DFT results

Au₈ZnGa₂ (P1̄, triclinic) was studied in r2SCAN meta-GGA, where its size of the Ga NMR quadrupolar coupling C_Q equals 11.2 MHz and its highest NQR transition frequency for Ga equals 6.22 MHz. Within r2SCAN meta-GGA, Tm₆WO₁₂ (R3̄, rhombohedral) is found to have a hole effective mass in the ab plane of 2.7 mₑ and a m_h* along c of 8.2 mₑ.